CsNi2Cu2As2 (space group R-3m); DFT (r2SCAN); total magnetic moment: 0.00 μB/formula unit
Cu₂InMnSe₄ (space group I4̄2m, no. 121); DFT (r2SCAN); total spin moment: 4.0 μB per formula unit
Pd₆Au₂O₉ (space group P1̄, no. 2); DFT (r2SCAN); magnetic moment: 0.00 μB/formula unit
BaCaFe₄O₇ (space group Pna2₁, no. 33); r2SCAN+U; net moment per formula unit: 0.00 μB
HfVAl (space group Cmcm); DFT (r2SCAN); total spin moment: 0.00 μB per formula unit
Co2VAl (space group Fm-3m); DFT (r2SCAN); net magnetic moment: 2.0 μB/formula unit
MgTa (space group P4/mmm, no. 123); DFT (r2SCAN); net moment per formula unit: 0.00 μB
Ba₂CaNbO₅(OH) (space group Cm, no. 8); DFT (r2SCAN); net moment: 0.00 μB/formula unit
Fe₂In₃ (space group P3̄m1, no. 164); DFT-PBEsol (remark: another spin order may be lower); total magnetic moment: 4.31 μB per formula unit
Y₂MnNi₄P₃ (space group P4̄m2, no. 115); DFT (r2SCAN) (remark: other calculations of this phase find no net moment); magnetic moment: 3.91 μB per formula unit
Co3Ni4Pt (space group P4/mmm); DFT (r2SCAN); total spin moment: 9.43 μB per formula unit
Ba₃SrGe₂ (space group Pmc2₁, no. 26); DFT (r2SCAN); net moment per formula unit: 0.00 μB